## Ra3SrSn2O6 (P-3m1)
HSE06 results
theoretical min. direct gap: 2.97 eV
theoretical band gap including spin-orbit coupling: 2.63 eV
theoretical direct gap E_g,dir with spin-orbit coupling included: 2.96 eV

## triclinic TlHP2O6 (No. 2)
HSE06 results
theoretical min. direct gap: 5.88 eV
theoretical band gap including spin-orbit coupling: 5.39 eV
theoretical direct gap E_g,dir with spin-orbit coupling included: 5.69 eV

## monoclinic Cs2GeS3 (No. 12)
HSE06 results
theoretical min. direct gap: 3.66 eV
theoretical band gap including spin-orbit coupling: 3.55 eV

## trigonal SrMgCr2O8 (No. 164)
HSE06 results
theoretical min. direct gap: 4.02 eV
theoretical band gap including spin-orbit coupling: 3.93 eV